With DFT (r2SCAN), we obtain for CaIn2GeN4 (space group I-42m, tetragonal) a cell volume per atom of 14.5 Å^3/atom.
With r²SCAN+U, we obtain for babingtonite (Ca2Fe2Si5O14(OH)) a stiffness matrix element C24 of 3.8 GPa, a stiffness matrix element C25 of 1.6 GPa, a stiffness matrix element C26 of 6.0 GPa, a stiffness matrix element C34 of 16.2 GPa, a stiffness matrix element C35 of 11.0 GPa and a stiffness matrix element C36 of 7.7 GPa.
With vdW-DF-cx, we obtain for Ba2LuPO6 (space group Fm-3m, cubic) a cell volume per atom of 12.6 Å^3/atom.
With r²SCAN shifted to the HSE06 gap, we obtain for CsPdP2O7 (space group C2) a calculated onset–gap separation (E_onset − E_gap) of 0.06 eV, a photon energy hν at the 10 per micron onset of direct absorption of 2.55 eV, an α_dir(589 nm) of 0.00 per μm and a η_max of an ideal 0.5 μm thick solar cell (direct transitions only) of 8.0 %.
With r²SCAN shifted to the HSE06 gap, we obtain for Li4Sn3S8 (space group R-3m, rhombohedral) a RI (long-wavelength limit) of 2.39, a high-frequency dielectric constant ε∞ of 5.71, a real part of the complex refractive index at 589 nm of 2.54, a zero-frequency electronic birefringence Δn(0) of 0.113, a birefringence at 589 nm of 0.155 and a photon energy hν at the 1 per micron onset of direct absorption of 2.61 eV.
Calculations on VCr2Ru (space group F-43m, cubic) with DFT (r2SCAN) yield a V 3d projected DOS at the Fermi level (states/eV per V atom) of 0.47, a Cr 3d projected DOS at the Fermi level (states/eV per Cr atom) of 0.79 and a Ru 4d projected DOS at the Fermi level (states/eV per Ru atom) of 1.23.
With DFT (r2SCAN), we obtain for Y2Co3Ga (space group P6_3/mmc, hexagonal) a Curie point of 849 K, a molecular-field ordering temperature of 1460 K, an asymptotic Curie temperature of 1460 K and a magnon bandwidth W of 860 meV.
Calculations on SrPu2H8 (space group C2/m, monoclinic) with DFT (r2SCAN) yield an electric field gradient Vzz at Sr of 3.38 ×10²¹ V/m², a Sr-site field-gradient asymmetry parameter of 0.87, an unsigned quadrupole coupling constant (QCC) of Sr of 24.9 MHz and a highest zero-field quadrupole resonance frequency of the Sr nuclei of 3.89 MHz.
With DFT (r2SCAN), we obtain for Sr2Al2GeO7 (space group P21) a cell volume per atom of 14.0 Å^3/atom.
With DFT (r2SCAN), we obtain for high-pressure orthorhombic iron tetraphosphide (remark: signs depend on the cell's orientation) a SHG tensor component d14 of -48.7 pm/V.
Calculations on NH4FeMo2O8 (space group Pnma, orthorhombic) with r²SCAN+U shifted to the HSE06 gap yield a n (E ∥ a, λ = 589 nm) of 2.07, a refractive index n along [010] at λ = 589 nm of 2.05 and a c-axis refractive index at 589 nm of 2.07.
With DFT (r2SCAN), we obtain for Sc3Cu2Ga3 (space group Cmcm) an average net Bader charge per Sc atom of 1.55 e, an average net Bader charge per Cu atom of -0.92 e and an average net Bader charge per Ga atom of -0.94 e.
Calculations on IrCuZn4Si2 (space group P-6m2) with DFT (LDA) yield a cell volume per atom of 13.8 Å^3/atom.
With DFT (r2SCAN), we obtain for Pt3Cu4 (space group R3m, rhombohedral) (+1% biaxial strain in the (0001) plane) an ε⊥ (normal to the (0001) plane) of -0.923 %.
Calculations on Hf3TaAl2C2 (space group P3m1) with DFT (r2SCAN) yield an unscreened free-carrier plasma energy ħω_p of 3.66 eV, a minimum unscreened ħω_p over polarizations of 2.85 eV, an energy of the lowest plasmon mode of 18.75 eV, an opaque-surface solar absorptance α_sol of 49 %, a fraction of daylight transmitted by a 10-nm-thick film of 31 % and an energy width ΔE of the hyperbolic window of 0.00 eV.
With DFT (r2SCAN), we obtain for YCuIn3 (space group I4mm) an electron-phonon resistivity at 300 K of 18.8 μΩ·cm.
With DFT (r2SCAN), we obtain for CaPtSi (space group P2_13, cubic) an interband contribution to ε2 at 0.5 eV of 19, an interband contribution to ε2 at 0.75 eV of 25, an interband contribution to ε2 at 1 eV of 32, an interband contribution to ε2 at 1.25 eV of 26, an interband contribution to ε2 at 1.5 eV of 17 and an interband contribution to ε2 at 2 eV of 25.
With DFT (r2SCAN), we obtain for TlSrVO4 (space group P2_12_12_1, orthorhombic) (remark: signs depend on the cell's orientation) an e14 of 0.07 C/m2, an e25 of 0.02 C/m2 and an e36 of 0.16 C/m2.
With r²SCAN+rVV10, we obtain for Ba2GaBiAs (space group P2_1/m, monoclinic) a stiffness matrix element C44 of 19.3 GPa, a stiffness matrix element C55 of 13.7 GPa, a stiffness matrix element C66 of 13.0 GPa, a stiffness matrix element C15 of 5.2 GPa, a stiffness matrix element C25 of -2.9 GPa and a stiffness matrix element C35 of 3.3 GPa.
Calculations on Y_Ba in β-barium pentafluoroaluminate (site 4e at 0.28 0.23 0.02) with r²SCAN with HSE06 band edges yield a (+1/0) donor level above the valence band of 8.59 eV, a (+1/0) donor level below the conduction band of 1.09 eV, a (0/-1) acceptor level above the valence band of 9.37 eV and a (0/-1) acceptor level below the conduction band of 0.30 eV.
Calculations on the Sc2RuIn(001) surface (space group P4/mmm, tetragonal) (In-terminated, with Sc beneath and, on the other side, Sc-terminated, with Ru beneath) with DFT (r2SCAN) yield a mean surface energy γ of 1.15 J m⁻² and an average tensile surface stress (τ11 + τ22)/2 of 1.5 N/m.
With r²SCAN+rVV10, we obtain for amorphous tin-antimony-selenium (15 at.% Sn, 33 at.% Sb and 52 at.% Se) (remark: a learned potential made the glass) a specific heat capacity in the harmonic approximation at 500 K of 0.249 J g⁻¹ K⁻¹ and a specific heat capacity in the harmonic approximation at 600 K of 0.250 J g⁻¹ K⁻¹.
Calculations on GaGeAsS (space group P3m1, trigonal) with r²SCAN+rVV10 yield a bulk modulus B0 of 34 GPa.
Calculations on LiPb2SbSe4 (space group Imma, orthorhombic) with r²SCAN+rVV10 yield a real part of the dielectric constant at a wavelength of 633 nm of 13 and an imaginary part of the dielectric function at 633 nm of 28.